formula & symmetry & functional & width of the photon-energy range with hyperbolic dispersion [eV] & average interband ε₂ between 800 and 2500 nm \\
\hline
Y$_6$TeSe$_5$ & C2/m & r²SCAN+rVV10 & 0.00 & 22 \\